DFT results

crystal & space group & functional & remark & result \\
\hline
rhombohedral BiDyO3 & R3c, no. 161 & r2SCAN meta-GGA & - & cell volume (hexagonal axes) 474.9 Å³; number of atoms in the cell 30 \\
Ti2Rh4Ni2B & I4/mmm & r2SCAN+rVV10 & - & unit-cell volume (Z = 2) 225.1 Å³ \\
orthorhombic AlReSc & Imma, no. 74 & DFT (PBEsol) & - & unit cell volume 202.1 Å³; number of atoms in the cell 12; volume per atom 16.84 Å³ \\
monoclinic CrW2Ta2Hf & C2/m, no. 12 & DFT (PBE) & - & volume of the unit cell 208.3 Å³; number of atoms in the cell 12 \\
monoclinic Ga2Ba4O7 & P2_1/c, no. 14 & r2SCAN meta-GGA & - & cell volume (Z = 6) 1364 Å³ \\
orthorhombic AlAu6Si & Pmc2_1, no. 26 & r2SCAN meta-GGA & - & volume of the conventional unit cell (16 atoms) 288.0 Å³ \\
anatase TiO2 & - & LAK & - & unit-cell volume (12 atoms) 140.8 Å³ \\
rhombohedral Ti30PaC31 & R-3, no. 148 & r2SCAN meta-GGA & - & unit cell volume (hexagonal axes, 186 atoms) 1931 Å³ \\
Pt7SnGe2 & I4/mmm & r2SCAN meta-GGA & - & cell volume V (Z = 2) 328.6 Å³ \\
trigonal IrPbNaH6 & P3m1, no. 156 & WC & - & unit cell volume (9 atoms) 100.7 Å³ \\
MgIn2Te4 & P-42m & PBEsol+D3(BJ) & - & unit cell volume 231.9 Å³; number of formula units Z 1 \\
monoclinic Co3WTa & Cc, no. 9 & r2SCAN meta-GGA & - & unit cell volume 254.6 Å³; number of atoms in the cell 20 \\
RbMgP & P4/nmm & PET-OMAD-S (machine-learned potential) & - & cell volume (Z = 2) 156.9 Å³ \\
diamond cubic Si & Fd-3m, no. 227 & DFT-LDA & - & volume of the conventional unit cell (8 atoms) 159.6 Å³ \\
Heusler GaVMn2 & Fm-3m, no. 225 & PET-OMat (a learned potential that was trained on PBE), at its own relaxed structure and not DFT's & - & cell volume V 198.1 Å³; number of atoms in the cell 16 \\
fluorite ZrO2 & - & rVV10 & - & unit-cell volume 136.2 Å³; number of atoms in the cell 12; volume per atom 11.35 Å³ \\
spinel Cr2NiO4 & Fd-3m, no. 227 & HSE06+D3 & D3 may have made this false & unit cell volume 570.6 Å³; number of formula units Z 8 \\
Mn4Zn3Ga & P4/mmm & r2SCAN meta-GGA & - & volume of the conventional unit cell (Z = 1) 112.9 Å³; volume per atom 14.11 Å³ \\
monoclinic Sc3BiSe2 & C2/c, no. 15 & r2SCAN meta-GGA & - & cell volume 541.7 Å³; number of formula units Z 4 \\
In2SbAs & P-4m2 & DFT-LDA & - & conventional cell volume (12 atoms) 366.1 Å³ \\
Hf3ZrAs4O2 & Amm2 & MACE-MPA-0 (machine-learned potential) & - & unit cell volume (20 atoms) 565.3 Å³ \\
AlNdO3 perovskite & R-3c, no. 167 & revPBE & - & volume of the conventional unit cell (hexagonal axes) 332.7 Å³; number of formula units Z 6 \\
Ga2GeTe & I-42d & DFT-LDA & - & conventional cell volume 409.0 Å³; number of atoms in the cell 16 \\
tetragonal InPt2MgBa & I-4m2, no. 119 & SCAN & - & volume of the unit cell 229.7 Å³; number of atoms in the cell 10 \\
monoclinic MnCuKO4 & P2_1/m, no. 11 & r2SCAN+U & - & unit cell volume 183.3 Å³; number of formula units Z 2 \\
orthorhombic LaTeI & Pnma, no. 62 & DFT (PBE) & - & volume of the unit cell 430.7 Å³; number of atoms in the cell 12 \\
orthorhombic Cu5Co3 & Fmmm, no. 69 & PET-OMat-S (machine-learned potential) & - & volume of the unit cell 367.7 Å³; number of formula units Z 4 \\
C2H8Cl2N4S2Zn & P-1 & rVV10 & - & conventional cell volume 495.6 Å³; number of formula units Z 2 \\
hexagonal AlFePa & P-62m, no. 189 & r2SCAN meta-GGA & - & volume of the conventional unit cell (Z = 3) 156.0 Å³ \\
InScO3 & R3c & MACE-MPA-0 (machine-learned potential) & - & volume of the unit cell (hexagonal axes, Z = 6) 378.7 Å³ \\
Ni2CuS6 & C2/m & r2SCAN+rVV10 & - & cell volume 288.8 Å³; number of formula units Z 2 \\
YLuO3 & P63/mmc & DFT (PBE) & - & volume of the unit cell (Z = 2) 147.6 Å³ \\